Simulation summary

[r²SCAN] Ti4PdAu (P4/mmm): permittivity at 633 nm (ε1) = -3.6, permittivity at 633 nm (ε2) = 29
[PBEsol] MnRu5Si4 (P4/mmm) (remark: not the ground state): elastic constant C33 = 456.3 GPa, elastic constant C44 = 87.71 GPa, largest spin moment on one atom = 3.248 μB, Poisson's ratio (Hill average) = 0.308, longitudinal speed of sound in a polycrystal = 6.835 km/s, transverse speed of sound in a polycrystal = 3.599 km/s
[r²SCAN+U] Ce₃CI₅ (P-1, no. 2) (remark: One compound that might be among its lowest competing phases, Ce10C4I15 (structure by analogy, space group P-1, with 29 atoms in its primitive cell), went uncalculated, so the energy above the hull may be too low): energy above hull = 0.0 meV/atom
[r²SCAN+rVV10] amorphous Sb28Ge24Se25Te23 (remark: a learned potential made the glass): mean Born charge (Ge) = 2.17 e, mean Born charge (Sb) = 1.95 e, mean Born charge (Se) = -2.36 e, mean Born charge (Te) = -2.06 e
[HSE06@PBE] GaB2As2Sb (I-4m2): calculated smallest direct gap = 0.905 eV
[r²SCAN+rVV10] BaGa2Cl8 (P2/c): quadrupole coupling size (Ga) = 5.59 MHz, highest NQR line (Ga) = 3.22 MHz
[r²SCAN] TiFe₂Ir (P4/mmm, no. 123): field gradient Vzz (Ti) = 1.47 ×10²¹ V/m², field gradient's asymmetry (Ti) = 0.00, quadrupole coupling size (Ti) = 8.78 MHz, highest NQR line (Ti) = 1.88 MHz, field gradient Vzz (Fe) = 1.05 ×10²¹ V/m²
[r²SCAN] ordered Sr₀.₅Ca₀.₅O₂ (C2, no. 5): electron density of states mass = 2.9 m_e, effective density of conduction states at 300 K = 1.3e+20 per cm³, distance to the next conduction band = 1.02 eV, hole mass = 1.9 m_e, hole density of states mass = 2.2 m_e, effective density of valence states at 300 K = 8.2e+19 per cm³
[r²SCAN+U+rVV10] CsK₂VCl₆ (R3, no. 146): energy above hull = 84 meV/atom, density = 2.47 g/cm³
[r²SCAN+rVV10] RhNi3Se8 (P-3m1), neutral Se vacancy (next to 2 Ni and 1 Rh), 36-atom cell, from the pure elements (remark: doubtful: it includes the strain energy of another functional's geometry): defect formation energy = 1.44 eV
[r²SCAN] Mg₀.₆₂₅Cr₀.₃₇₅O (Fm-3m, no. 225), random-alloy phase (remark: The cell didn't keep the structure that is given, since it was strained by 7%, so its values are those of a distorted form): mixing energy = 12.1 meV/atom, interaction parameter = 0.103 eV per shared site, density = 4.25 g/cm³, volume above Vegard's law = 3.9 %
[r²SCAN] Y₆ScMg₅ (Immm, no. 71) (remark: metallic, and in good metals electrons carry most of the heat): bulk over shear modulus = 1.94, longitudinal sound speed = 4.60 km/s, transverse sound speed = 2.54 km/s, mean sound speed = 2.83 km/s, Debye temperature = 278 K, minimum lattice thermal conductivity = 0.58 W/(m K)